Simulation summary

Compound; Theory; Cell volume V (16 atoms) [Å³]
CdGeP2 chalcopyrite; r2SCAN; 359.5